{"compound": "Sr3MgCoO6", "space_group": "C2/c, #15", "method": "r²SCAN+U", "net magnetization [T]": 0.083}
{"compound": "Sr2CuGa", "space_group": "R3m", "method": "r²SCAN+rVV10", "net magnetization [T]": 0.022, "degree of spin polarisation at the Fermi energy [%]": 39}